tetragonal CdZn4S5 (I-4m2, no. 119) by MACE-MPA-0 (machine-learned potential) → unit cell volume (20 atoms) 426.0 Å³, volume per atom 21.30 Å³
Pt by DFT-r2SCAN → unit cell volume (4 atoms) 61.31 Å³, volume per atom 15.33 Å³
Mg15Hf48ZnN16 (Fmm2) by DFT-r2SCAN → unit cell volume (320 atoms) 5648 Å³, volume per atom 17.65 Å³
perovskite-type LaRh3B by DFT-r2SCAN → unit cell volume (Z = 1) 77.29 Å³
tetragonal AcCo2Si2 (I4/mmm, no. 139) by DFT-r2SCAN → unit cell volume 175.7 Å³, number of atoms in the cell 10, volume per atom 17.57 Å³
tetragonal Li4ZrTiSi2O10 (P4mm, no. 99) by MACE-MPA-0 (machine-learned potential) → unit cell volume 196.6 Å³, number of atoms in the cell 18, volume per atom 10.92 Å³
Ge3Pb3C2 (R3m) by DFT-PBE → unit cell volume (hexagonal axes, 24 atoms) 531.7 Å³
trigonal CaBePH (P3m1, no. 156) by DFT-r2SCAN → unit cell volume 54.16 Å³, number of atoms in the cell 4
monoclinic LiTlZnF4 (P2_1/m, no. 11) by DFT-r2SCAN → unit cell volume (14 atoms) 205.4 Å³
tetragonal Ti3Zn2Si (P4/mmm, no. 123) by DFT-HSE06 → unit cell volume 89.97 Å³, number of formula units Z 1
Ca2PtNi3 (R-3m) by DFT-PBEsol → unit cell volume (hexagonal axes) 280.7 Å³, number of formula units Z 3
tetragonal NaCuO (I4/mmm, no. 139) by DFT-PBE → unit cell volume (24 atoms) 375.6 Å³, volume per atom 15.65 Å³
monoclinic Fe3CoB4 (Pc, no. 7) by DFT-PBEsol → unit cell volume (16 atoms) 124.1 Å³
cubic Nb3Si (Pm-3m, no. 221) by MACE-MPA-0 (machine-learned potential) → unit cell volume (4 atoms) 66.20 Å³
CuPt2AuS3 (Imma) by r²SCAN+rVV10 → unit cell volume (28 atoms) 569.5 Å³, volume per atom 20.34 Å³
Tl2TaF7 (P21/c) by DFT-r2SCAN → unit cell volume (40 atoms) 705.2 Å³
HgS (P3121) by SevenNet-l3i5 (machine-learned potential) → unit cell volume (Z = 3) 132.6 Å³, volume per atom 22.10 Å³
LaBi (Fm-3m) by DFT-PBEsol → unit cell volume (Z = 4) 281.3 Å³, volume per atom 35.16 Å³
rhombohedral LiInSe2 (R-3m, no. 166) by r²SCAN+rVV10 → unit cell volume (hexagonal axes) 255.8 Å³, number of formula units Z 3, volume per atom 21.32 Å³
tetragonal Ba2VO4 (I4/mmm, no. 139) by PET-OMat-S (machine-learned potential) → unit cell volume (Z = 2) 221.4 Å³, volume per atom 15.81 Å³
monoclinic Cs4Sn4Br5Cl7 (Pm, no. 6) by DFT-HSE06 → unit cell volume (20 atoms) 715.8 Å³
chalcopyrite CuInSe2 (I-42d) by r²SCAN+D3(BJ) → unit cell volume (Z = 4) 386.5 Å³, volume per atom 24.16 Å³
orthorhombic Mo5Co (Cmmm, no. 65) by MACE-MPA-0 (machine-learned potential) → unit cell volume 179.2 Å³, number of atoms in the cell 12
Nb4InC2P (P-6m2) by TM → unit cell volume 116.4 Å³, number of formula units Z 1